Compound; Symmetry; Functional; Result
MgHf3Ru4; #123; r2SCAN meta-GGA; "zz component of the Mg electric-field-gradient tensor in its principal axis system -0.13 ×10²¹ V/m²; EFG asymmetry (Mg) 0.00; abs(C_Q) for Mg 0.622 MHz; highest-frequency Mg NQR line 0.187 MHz"
V12NiPt3; Pmmm; r2SCAN meta-GGA; "zz component of the Ni electric-field-gradient tensor in its principal axis system -0.28 ×10²¹ V/m²; EFG asymmetry (Ni) 0.95; abs(C_Q) for Ni 1.10 MHz; highest-frequency Ni NQR line 0.628 MHz"
LaPdAl6; P4/mmm; r2SCAN meta-GGA; "zz component of the La electric-field-gradient tensor in its principal axis system 6.93 ×10²¹ V/m²; EFG asymmetry (La) 0.00; abs(C_Q) for La 34.5 MHz; highest-frequency La NQR line 7.39 MHz; zz component of the Pd electric-field-gradient tensor in its principal axis system 3.37 ×10²¹ V/m²; EFG asymmetry (Pd) 0.00"
MgGeTeO6; #163; r2SCAN meta-GGA; "zz component of the Mg electric-field-gradient tensor in its principal axis system -0.116 ×10²¹ V/m²; EFG asymmetry (Mg) 0.00; abs(C_Q) for Mg 0.558 MHz; highest-frequency Mg NQR line 0.167 MHz; zz component of the Ge electric-field-gradient tensor in its principal axis system 2.17 ×10²¹ V/m²; EFG asymmetry (Ge) 0.00"
BaIn2Te2S2; #66; r2SCAN+rVV10; "zz component of the Ba electric-field-gradient tensor in its principal axis system 4.25 ×10²¹ V/m²; EFG asymmetry (Ba) 0.64; abs(C_Q) for Ba 24.2 MHz; highest-frequency Ba NQR line 12.9 MHz; zz component of the In electric-field-gradient tensor in its principal axis system -6.90 ×10²¹ V/m²; EFG asymmetry (In) 0.06"
ZnC2H6; #14; r2SCAN+rVV10; "zz component of the Zn electric-field-gradient tensor in its principal axis system -30.9 ×10²¹ V/m²; EFG asymmetry (Zn) 0.05; abs(C_Q) for Zn 91.0 MHz; highest-frequency Zn NQR line 27.3 MHz; zz component of the C electric-field-gradient tensor in its principal axis system -1.05 ×10²¹ V/m²; EFG asymmetry (C) 0.12"
NaSiP; #63; r2SCAN meta-GGA; "zz component of the P electric-field-gradient tensor in its principal axis system -7.38 ×10²¹ V/m²; EFG asymmetry (P) 0.53"
La3Pt4Al4; #71; r2SCAN meta-GGA; "zz component of the Al electric-field-gradient tensor in its principal axis system 1.27 ×10²¹ V/m²; EFG asymmetry (Al) 0.51; abs(C_Q) for Al 4.48 MHz; highest-frequency Al NQR line 1.29 MHz"
V5Mo4Pd; #123; r2SCAN meta-GGA; "zz component of the Pd electric-field-gradient tensor in its principal axis system -4.04 ×10²¹ V/m²; EFG asymmetry (Pd) 0.00; abs(C_Q) for Pd 64.5 MHz; highest-frequency Pd NQR line 19.4 MHz"
K2Sb4S7; #15; r2SCAN+rVV10; "zz component of the K electric-field-gradient tensor in its principal axis system 1.92 ×10²¹ V/m²; EFG asymmetry (K) 0.46; abs(C_Q) for K 2.80 MHz; highest-frequency K NQR line 1.45 MHz"
Sc3As; #62; r2SCAN meta-GGA; "zz component of the As electric-field-gradient tensor in its principal axis system -5.02 ×10²¹ V/m²; EFG asymmetry (As) 0.14; abs(C_Q) for As 37.7 MHz; highest-frequency As NQR line 18.9 MHz"
Hf2RhGe; P21/m; r2SCAN meta-GGA; "zz component of the Rh electric-field-gradient tensor in its principal axis system 7.59 ×10²¹ V/m²; EFG asymmetry (Rh) 0.46; zz component of the Ge electric-field-gradient tensor in its principal axis system 4.61 ×10²¹ V/m²; EFG asymmetry (Ge) 0.13; abs(C_Q) for Ge 21.8 MHz; highest-frequency Ge NQR line 3.63 MHz"
NdCrB4; #55; r2SCAN meta-GGA; "zz component of the Cr electric-field-gradient tensor in its principal axis system 2.61 ×10²¹ V/m²; EFG asymmetry (Cr) 0.38; abs(C_Q) for Cr 9.48 MHz; highest-frequency Cr NQR line 4.85 MHz"
SrBAsO5; #152; r2SCAN meta-GGA; "zz component of the Sr electric-field-gradient tensor in its principal axis system -8.71 ×10²¹ V/m²; EFG asymmetry (Sr) 0.06; abs(C_Q) for Sr 64.2 MHz; highest-frequency Sr NQR line 10.7 MHz; zz component of the B electric-field-gradient tensor in its principal axis system 0.81 ×10²¹ V/m²; EFG asymmetry (B) 1"
Lu5Ge3O; #193; r2SCAN meta-GGA; "zz component of the Ge electric-field-gradient tensor in its principal axis system 6.97 ×10²¹ V/m²; EFG asymmetry (Ge) 0.16; abs(C_Q) for Ge 33.0 MHz; highest-frequency Ge NQR line 5.49 MHz; zz component of the O electric-field-gradient tensor in its principal axis system 0.91 ×10²¹ V/m²; EFG asymmetry (O) 0.00"
LaYAu2; #38; r2SCAN meta-GGA; "zz component of the La electric-field-gradient tensor in its principal axis system 3.87 ×10²¹ V/m²; EFG asymmetry (La) 0.58; abs(C_Q) for La 19.3 MHz; highest-frequency La NQR line 3.99 MHz; zz component of the Y electric-field-gradient tensor in its principal axis system -1.43 ×10²¹ V/m²; EFG asymmetry (Y) 0.51"
C4H7N3O; #14; r2SCAN+rVV10; "zz component of the O electric-field-gradient tensor in its principal axis system 15.9 ×10²¹ V/m²; EFG asymmetry (O) 0.93; abs(C_Q) for O 9.82 MHz; highest-frequency O NQR line 2.63 MHz"
PdSbS; #29; r2SCAN meta-GGA; "zz component of the Sb electric-field-gradient tensor in its principal axis system 20.4 ×10²¹ V/m²; EFG asymmetry (Sb) 0.14; abs(C_Q) for Sb 268 MHz; highest-frequency Sb NQR line 80.0 MHz; zz component of the S electric-field-gradient tensor in its principal axis system 6.02 ×10²¹ V/m²; EFG asymmetry (S) 0.39"
NaInThCl6; #163; r2SCAN+rVV10; "zz component of the Na electric-field-gradient tensor in its principal axis system 0.046 ×10²¹ V/m²; EFG asymmetry (Na) 0.00; abs(C_Q) for Na 0.117 MHz; highest-frequency Na NQR line 0.058 MHz; zz component of the In electric-field-gradient tensor in its principal axis system 0.56 ×10²¹ V/m²; EFG asymmetry (In) 0.00"
CaCoTeO6; #5; r2SCAN+U; "zz component of the Ca electric-field-gradient tensor in its principal axis system -1.95 ×10²¹ V/m²; EFG asymmetry (Ca) 0.06; abs(C_Q) for Ca 1.93 MHz; highest-frequency Ca NQR line 0.412 MHz; zz component of the Co electric-field-gradient tensor in its principal axis system -16.8 ×10²¹ V/m²; EFG asymmetry (Co) 0.04"
LiCdPO4; #33; r2SCAN meta-GGA; "zz component of the Li electric-field-gradient tensor in its principal axis system 0.051 ×10²¹ V/m²; EFG asymmetry (Li) 0.82; abs(C_Q) for Li 0.049 MHz; highest-frequency Li NQR line 0.027 MHz; zz component of the Cd electric-field-gradient tensor in its principal axis system 6.80 ×10²¹ V/m²; EFG asymmetry (Cd) 0.42"
Hg3VO2F6; #12; r2SCAN+U+rVV10; "zz component of the V electric-field-gradient tensor in its principal axis system 10.4 ×10²¹ V/m²; EFG asymmetry (V) 0.15; abs(C_Q) for V 13.1 MHz; highest-frequency V NQR line 2.79 MHz; zz component of the O electric-field-gradient tensor in its principal axis system -14.5 ×10²¹ V/m²; EFG asymmetry (O) 0.14"
Ba3Mg4Zn4; #217; r2SCAN meta-GGA; "zz component of the Ba electric-field-gradient tensor in its principal axis system -6.30 ×10²¹ V/m²; EFG asymmetry (Ba) 0.00; abs(C_Q) for Ba 35.9 MHz; highest-frequency Ba NQR line 18.0 MHz; zz component of the Mg electric-field-gradient tensor in its principal axis system -0.45 ×10²¹ V/m²; EFG asymmetry (Mg) 0.00"
MgHf3Co8; P3m1; r2SCAN meta-GGA; zz component of the Mg electric-field-gradient tensor in its principal axis system -0.01 ×10²¹ V/m²
CrTaTe4; #12; r2SCAN+rVV10; "zz component of the Cr electric-field-gradient tensor in its principal axis system 2.16 ×10²¹ V/m²; EFG asymmetry (Cr) 0.91; abs(C_Q) for Cr 7.83 MHz; highest-frequency Cr NQR line 4.42 MHz; zz component of the Ta electric-field-gradient tensor in its principal axis system -15.5 ×10²¹ V/m²; EFG asymmetry (Ta) 0.64"
LiO2; #14; r2SCAN meta-GGA; "zz component of the Li electric-field-gradient tensor in its principal axis system 0.16 ×10²¹ V/m²; EFG asymmetry (Li) 0.43; abs(C_Q) for Li 0.153 MHz; highest-frequency Li NQR line 0.079 MHz"
Au2CuAl; #119; r2SCAN meta-GGA; "zz component of the Cu electric-field-gradient tensor in its principal axis system 0.85 ×10²¹ V/m²; EFG asymmetry (Cu) 0.00; abs(C_Q) for Cu 4.55 MHz; highest-frequency Cu NQR line 2.27 MHz; zz component of the Al electric-field-gradient tensor in its principal axis system 0.53 ×10²¹ V/m²; EFG asymmetry (Al) 0.00"
PbS3; #11; r2SCAN+rVV10; "zz component of the Pb electric-field-gradient tensor in its principal axis system 19.9 ×10²¹ V/m²; EFG asymmetry (Pb) 0.93"
LiMnPu2O8; Cmmm; r2SCAN+U; "zz component of the Li electric-field-gradient tensor in its principal axis system -0.23 ×10²¹ V/m²; EFG asymmetry (Li) 0.27; abs(C_Q) for Li 0.219 MHz; highest-frequency Li NQR line 0.111 MHz; zz component of the Mn electric-field-gradient tensor in its principal axis system -1.44 ×10²¹ V/m²; EFG asymmetry (Mn) 0.22"
CrRh4Ge2; R-3m; r2SCAN meta-GGA; "zz component of the Cr electric-field-gradient tensor in its principal axis system 0.39 ×10²¹ V/m²; EFG asymmetry (Cr) 0.39; abs(C_Q) for Cr 1.42 MHz; highest-frequency Cr NQR line 0.729 MHz; zz component of the Ge electric-field-gradient tensor in its principal axis system 0.63 ×10²¹ V/m²; EFG asymmetry (Ge) 0.08"
C7H10BrNO4S; #2; r2SCAN+rVV10; "zz component of the N electric-field-gradient tensor in its principal axis system 2.70 ×10²¹ V/m²; EFG asymmetry (N) 0.31; abs(C_Q) for N 1.33 MHz; highest-frequency N NQR line 1.10 MHz; zz component of the S electric-field-gradient tensor in its principal axis system 4.96 ×10²¹ V/m²; EFG asymmetry (S) 0.38"
BaAlSn; #62; r2SCAN meta-GGA; "zz component of the Ba electric-field-gradient tensor in its principal axis system 2.90 ×10²¹ V/m²; EFG asymmetry (Ba) 0.29; abs(C_Q) for Ba 16.6 MHz; highest-frequency Ba NQR line 8.41 MHz; zz component of the Al electric-field-gradient tensor in its principal axis system 1.13 ×10²¹ V/m²; EFG asymmetry (Al) 0.40"